DFT results

Within r2SCAN meta-GGA, HfTi5Ru6 [Immm] is found to have a unit cell volume of 356.2 Å³, a number of atoms in the cell of 24 and a volume per atom of 14.84 Å³.